DFT results

Na2Ca3B5O8(SO4)2(OH)2Cl [C2/c], at 300 K / r2SCAN / median heat-carrier speed: 3.1 km/s
NiIn2TiO6 [R3, rhombohedral] / r²SCAN+U / Ti–O nearest-neighbor distance: 1.91 Å / Ni–O nearest-neighbor distance: 2.04 Å / In–O nearest-neighbor distance: 2.09 Å
ZrNbCr [Imma, orthorhombic] / r2SCAN / volume: 18.4 Å^3/atom
Hf2AlSi [Amm2] / r2SCAN / imaginary part of the dielectric constant due to interband transitions at 3 eV: 14 / imaginary part of the dielectric constant due to interband transitions at 5 eV: 11
In2Al2AsSb3 [P-4m2, tetragonal], neutral antimony on the indium site, 32-atom supercell / PBEsol / calculated energy gap between occupied and unoccupied states: 0.000 eV
LaNi4Pt [Cmmm, orthorhombic] / r2SCAN / rigidity modulus: 68.5 GPa / elastic modulus (E): 180 GPa / Poisson ratio: 0.31 / ρ_calc: 10.6 g/cm3 / bulk modulus: 157 GPa / universal anisotropy: 0.15
InSb-IV [Cmcm, orthorhombic], sodium-for-indium substitution (site 1 of 2), 1/12 substitution / PBEsol (remark: doubtful) / substitutional energy: -0.13 eV
bixbyite In2O3 [Ia-3, cubic], indium-site vacancy paired with a magnesium-for-indium substitution / HSE06 (remark: Mg_In–v_In(-4) may not be converged) / trap level E_t − E_v (-3/-4): 2.58 eV / trap depth E_c − E_t (-3/-4): 0.03 eV
HfTaWB4 [Imm2, orthorhombic] / a learned potential, harmonic, on a structure that the potential relaxed and DFT didn't / lowest zone-center optical phonon frequency (MLIP, imaginary shown as negative): 145 cm⁻¹ / maximum phonon frequency at Γ from a machine-learned interatomic potential (no NAC): 704 cm⁻¹ / MLIP-predicted frequency of the softest cell-doubling mode (negative for an unstable mode): 92 cm⁻¹ / frequency of the most unstable phonon mode with a machine-learned interatomic potential (negative, or 0 if all modes are stable): 0 cm⁻¹ / MLIP maximum phonon frequency: 740 cm⁻¹ / ⟨ω_ph⟩ (ML potential): 414 cm⁻¹
Ba2MgGa [R3m, rhombohedral] / r²SCAN+rVV10 / absolute value of eQV_zz/h at the gallium nucleus: 25.0 MHz / position of the highest-frequency peak in the gallium NQR spectrum: 12.5 MHz
skutterudite CoAs3 / OFR2 / elastic tensor component C33: 276 GPa / elastic tensor component C44: 87.0 GPa / elastic tensor component C66: 87.0 GPa
Ta2MoSe6 [C2/m, monoclinic] / r²SCAN+rVV10 / ρλ product along the least favorable axis: 148 ×10⁻¹⁶ Ω m²
In2Si2O7 [P21/c, monoclinic], (101) surface / r2SCAN / specific surface energy: 1.29 J/m²
PtF2 [Pa-3] / PET-OMat-S (machine-learned potential) / volume: 13.5 Å^3/atom
VOF [Ama2, orthorhombic] / r²SCAN+U / mean Bader charge on vanadium atoms: 2.00 e / mean Bader charge on oxygen atoms: -1.22 e / mean Bader charge on fluorine atoms: -0.78 e
La2AuZn5 [Cmcm] / r2SCAN / Drude plasma frequency: 3.31 eV / v_F,rms: 3.84 ×10⁵ m/s / interconnect figure of merit ρλ: 18.2 ×10⁻¹⁶ Ω m² / smallest intraband plasma frequency: 2.44 eV / maximum plasma frequency: 3.91 eV / product of bulk resistivity and mean free path (ρ_0λ) along the optimal axis: 13.3 ×10⁻¹⁶ Ω m²